Calculated properties

Within GGA-PBEsol, ordered Ba₀.₅Sr₀.₅Al₂Ge₂ (Cmmm) is found to have a unit-cell volume of 441.1 Å³ and a number of atoms in the cell of 20.
Within r²SCAN+rVV10, LiB32N32 (P-3m1) is found to have a unit-cell volume (65 atoms) of 566.2 Å³.